First-principles data

DFT (PBEsol) run on wurtz-stannite CdAg2SiS4, (010) in-plane biaxial strain of -2.4% finished: volume = 21.1 Å³ per atom